Computed values

| compound | symmetry | method | remark | result |
|---|---|---|---|---|
| MAB phase manganese aluminum boride | - | r²SCAN | - | magnetic moment per formula unit 0.00 μB |
| Tl2V3BiO8 | C2/m | PBE+U | - | net magnetic moment 0.00 μB/formula unit |
| Eu2NiMoO6 | Fm-3m | PBE+U | another spin order may be lower | magnetic moment 16.0 μB/formula unit |
| HfNbNi2Si4 | P4mm | EV93 | doubtful | total magnetic moment 0.78 μB per formula unit |
| GdMnNiB6 | Imm2 | r²SCAN | - | magnetic moment 5.01 μB per formula unit |
| LaP (lanthanum phosphide) | P6_3/mmc, #194 | HSEsol | - | total magnetic moment 0.00 μB per formula unit |
| Ba2PI | R-3m, #166 | HSE | - | total magnetic moment per formula unit 0.00 μB |
| LaFeIrSi2 | I-4m2 | r²SCAN | - | magnetic moment per formula unit 0.00 μB |
| strontium iron zinc hydride SrFeZn2H8 | P-3m1, #164 | r²SCAN | - | net magnetic moment 0.00 μB per formula unit |
| GdZr2F11 | Ibam | PBE+U | - | total magnetic moment 7.0 μB/formula unit |
| Li6Cu8Al15 intermetallic | P-3m1, #164 | r²SCAN | - | total magnetic moment per formula unit 0.00 μB |
| CrMnRuAl intermetallic | F-43m, #216 | r²SCAN | - | net magnetic moment per formula unit 0.05 μB |
| NiFe intermetallic | P2/m, #10 | r²SCAN | another spin order may be lower | net moment 3.56 μB per formula unit |
| cubic perovskite calcium ferrate(IV) | Pm-3m, #221 | r²SCAN+rVV10 | - | total magnetic moment per formula unit 3.65 μB |
| Fe2CoNi intermetallic | P4/mmm, #123 | r²SCAN | - | magnetic moment per formula unit 8.6 μB |
| Ag3AuI4 | P-42m | r²SCAN+D4 | - | total spin moment 0.00 μB per formula unit |
| PbGeMo2Te6 | R3, #146 | DFT-LDA | another spin order may be lower | total magnetic moment per formula unit 3.91 μB |
| TiAu2Ga | P4/mmm | HSE | another spin order may be lower | magnetic moment per formula unit 1.06 μB |
| NbSiAs | P4/nmm | rev-vdW-DF2 | - | net magnetic moment per formula unit 0.00 μB |
| MgFeGaO4 | Ccc2 | r²SCAN | - | magnetic moment per formula unit 0.00 μB |
| TeSeO4 | P4_2/n, #86 | r²SCAN+D4 | - | magnetic moment per formula unit 0.00 μB |
| calcite-type aluminum orthoborate | - | r²SCAN+rVV10 | - | net moment 0.00 μB/formula unit |
| indium selenide In6Se7 | P2_1/m, #11 | HSEsol | - | total magnetic moment 0.00 μB per formula unit |
| B2S | P-3m1, #164 | r²SCAN | - | net magnetic moment 0.00 μB per formula unit |